ScTaN2 [#194], (0001) face
functional: r²SCAN
E_vac − EF: 3.47 eV

Na2CaNpSe4 [P2/m]
functional: r2SCAN+rVV10
Np 6d orbital occupancy per atom: 2.3
Np 5f orbital occupancy per atom: 3.9
band center ε_5f − E_VBM of occupied Np states: -0.78 eV
Se 4p orbital occupancy per atom: 4.9
band center ε_4p − E_VBM of occupied Se states: -1.63 eV

Ag2CuNbTe4 [#111]
functional: B1WC
calculated band-gap energy: 1.75 eV

Al3BN4 [P-43m], at 4.5 GPa
functional: r2SCAN+D4
lowest optical phonon frequency at Γ (imaginary shown as negative): 352.3 1/cm
mean clamped-ion dielectric constant: 4.451
long-wavelength index of refraction (isotropic average): 2.110
double refraction (ne − no): 0.000

Sn2GeF6 [#2]
functional: DD-RSH-CAM
calculated Eg (DD-RSH-CAM): 5.74 eV

Ba2ScPd4Sn3 [P-4m2]
functional: r²SCAN
Ba 5d contribution to N(EF) in states per eV per Ba atom: 0.53
Sc 3d contribution to N(EF) in states per eV per Sc atom: 0.72
Pd 4d contribution to N(EF) in states per eV per Pd atom: 0.22
Sn 5s contribution to N(EF) in states per eV per Sn atom: 0.038
Sn 5p contribution to N(EF) in states per eV per Sn atom: 0.64

Ti2CuPd5 [#139], -3.6% (001) biaxial strain
functional: GGA-PBEsol
remark: without LO-TO splitting
highest optical phonon frequency at Γ: 271 1/cm

Sr2Fe(CO3)F5 [#14]
functional: r2SCAN+U
hole effective mass at 2 degrees from the crystallographic a direction: 4.0 m_e
hole eff. mass (2° from ab-plane normal): 16 m_e

K2CdPb [Cmcm]
functional: HSE06 + SOC
undoped electrical conductivity over relaxation time at 300 K: 0.0039 ×10¹⁸ per Ω m s
undoped electrical conductivity over relaxation time at 600 K: 0.35 ×10¹⁸ per Ω m s
undoped electrical conductivity over relaxation time at 900 K: 2.0 ×10¹⁸ per Ω m s

beta-molybdenum trioxide [#14]
functional: r²SCAN
energy above the ground-state hull: 0.0 meV atom⁻¹
energy of cohesion: 5.61 eV/atom
density: 4.39 g cm⁻³
experiment: MoO3 (molybdite, orthorhombic, Pnma): density 4.692 g/cm³ (294 K); MoO3 (rhombic, Pnma): cohesive energy 5.5367 eV per atom (0 K)

NbMoTe4 [Amm2], +1.6% uniaxial strain along [100], other dimensions held
functional: OFR2
DOS within ~0.2 eV of EF: 0.577 states/eV per atom

ZnInON [#26], (1 1 0) face, terminated by ZnInON over ZnInON
functional: r²SCAN
calculated band gap at the surface: 0.25 eV

Ba2InGaS5 [#36]
functional: r2SCAN+rVV10
average Bader charge of Ba: 1.49 e
average Bader charge of In: 1.42 e
average Bader charge of Ga: 1.29 e
average Bader charge of S: -1.14 e

Fm-3m ZrB12(100) on P63/mmc Mg(10-10)
functional: r2SCAN+rVV10
W_sep: 2.83 J m⁻²
closest atomic contact across the interface: 2.20 Å
contact potential difference Φ(film) − Φ(substrate): 1.29 eV

FeTe [Cmme]
functional: HSE06
calculated monolayer band gap: 1.24 eV

Cs2LiVI6 [#164], +3% uniaxial strain parallel to [0001]
functional: vdW-DF2
calculated band-gap energy: 0.00 eV